At the DFT (r2SCAN) level, Pu2Al3Ge in R-3m shows an average energy of a set of vacancies of 1.45 eV.

According to r2SCAN+rVV10, Cd3Hg3Sb2Br6 in P-3m1 has a calculated band gap Eg of 1.68 eV.